DFT results

Crystal & Symmetry & lab value & Theory & Remark & Result \\
\hline
Fe$_4$Ni$_{15}$Sn & #83 & - & DFT (r2SCAN) & - & largest site-resolved magnetic moment 3.20 Bohr magnetons; spontaneous magnetization 1.16 T; Fermi-level spin polarization magnitude 51 %; magnetic energy difference ΔE = E$_{other}$ − E$_{FM}$ (lowest-energy other order) 52 meV per magnetic atom \\
Y$_2$AgIn$_2$ & #11 & - & DFT (r2SCAN) & the magnetic order is undecided & largest site-resolved magnetic moment 0.08 Bohr magnetons; spontaneous magnetization 0.01 T; Fermi-level spin polarization magnitude 15 %; magnetic energy difference ΔE = E$_{other}$ − E$_{FM}$ (lowest-energy other order) 3 meV per magnetic atom \\
Ba2Nd2Fe4O11 & Cmmm & - & r²SCAN+U & 4f moments left out & largest site-resolved magnetic moment 3.84 Bohr magnetons; spontaneous magnetization 0.00 T; magnetic energy difference ΔE = E$_{other}$ − E$_{FM}$ (lowest-energy other order) -294 meV per magnetic atom \\
hexagonal Fe$_3$Sn & - & ordered moment 2.27 μB (D0_19, for Fe, 77 K), saturation magnetisation 1.48 T (300 K) & DFT (r2SCAN) & - & largest site-resolved magnetic moment 2.78 Bohr magnetons; spontaneous magnetization 1.65 T; Fermi-level spin polarization magnitude 31 %; magnetic energy difference ΔE = E$_{other}$ − E$_{FM}$ (lowest-energy other order) 49 meV per magnetic atom \\
Ba$_2$TcO$_4$ & #139 & - & hybrid DFT (HSE06) & - & largest site-resolved magnetic moment 1.64 Bohr magnetons; spontaneous magnetization 0.00 T; magnetic energy difference ΔE = E$_{other}$ − E$_{FM}$ (lowest-energy other order) -226 meV per magnetic atom \\
VO2(B) & C2/m & - & r²SCAN+U & - & largest site-resolved magnetic moment 1.05 Bohr magnetons; spontaneous magnetization 0.34 T; Fermi-level spin polarization magnitude 100 %; magnetic energy difference ΔE = E$_{other}$ − E$_{FM}$ (lowest-energy other order) 7 meV per magnetic atom \\
NiRhSe4 & P21/c & - & DFT (r2SCAN) & - & largest site-resolved magnetic moment 0.98 Bohr magnetons; spontaneous magnetization 0.00 T; Fermi-level spin polarization magnitude 0.00 %; magnetic energy difference ΔE = E$_{other}$ − E$_{FM}$ (lowest-energy other order) -45 meV per magnetic atom \\
FePtSbO$_6$ & #163 & - & r²SCAN+U & - & largest site-resolved magnetic moment 4.06 Bohr magnetons; spontaneous magnetization 0.00 T; magnetic energy difference ΔE = E$_{other}$ − E$_{FM}$ (lowest-energy other order) -18 meV per magnetic atom \\
Zn$_7$CrTa$_{16}$O$_{48}$ & #65 & - & r²SCANh & the magnetic order is undecided & largest site-resolved magnetic moment 3.05 Bohr magnetons; spontaneous magnetization 0.06 T \\
BiRu$_2$O$_6$ & #162 & - & DFT (r2SCAN) & - & largest site-resolved magnetic moment 1.29 Bohr magnetons; spontaneous magnetization 0.00 T; magnetic energy difference ΔE = E$_{other}$ − E$_{FM}$ (lowest-energy other order) -39 meV per magnetic atom \\
NiGeTeO$_6$ & #163 & - & r²SCAN+U & - & largest site-resolved magnetic moment 1.76 Bohr magnetons; spontaneous magnetization 0.00 T; magnetic energy difference ΔE = E$_{other}$ − E$_{FM}$ (lowest-energy other order) -6 meV per magnetic atom \\
FePdSnGeS$_4$ & #186 & - & r²SCAN+rVV10 & - & largest site-resolved magnetic moment 3.21 Bohr magnetons; spontaneous magnetization 0.00 T; Fermi-level spin polarization magnitude 0.00 %; magnetic energy difference ΔE = E$_{other}$ − E$_{FM}$ (lowest-energy other order) -275 meV per magnetic atom \\
Mn$_5$C$_2$ & #15 & - & DFT (r2SCAN) & - & largest site-resolved magnetic moment 3.01 Bohr magnetons; spontaneous magnetization 0.20 T; Fermi-level spin polarization magnitude 13 %; magnetic energy difference ΔE = E$_{other}$ − E$_{FM}$ (lowest-energy other order) -97 meV per magnetic atom \\
MnCoGa & #107 & - & DFT (r2SCAN) & - & largest site-resolved magnetic moment 3.55 Bohr magnetons; spontaneous magnetization 1.52 T; Fermi-level spin polarization magnitude 100 %; magnetic energy difference ΔE = E$_{other}$ − E$_{FM}$ (lowest-energy other order) 51 meV per magnetic atom \\
Mn$_2$Ni$_2$SiAs & #160 & - & DFT (r2SCAN) & - & largest site-resolved magnetic moment 3.51 Bohr magnetons; spontaneous magnetization 0.98 T; Fermi-level spin polarization magnitude 54 %; magnetic energy difference ΔE = E$_{other}$ − E$_{FM}$ (lowest-energy other order) 211 meV per magnetic atom \\
TmFe8Si4 & I4/mmm & - & DFT (r2SCAN) & 4f moments left out & largest site-resolved magnetic moment 2.66 Bohr magnetons; spontaneous magnetization 1.34 T; Fermi-level spin polarization magnitude 41 %; magnetic energy difference ΔE = E$_{other}$ − E$_{FM}$ (lowest-energy other order) 7 meV per magnetic atom \\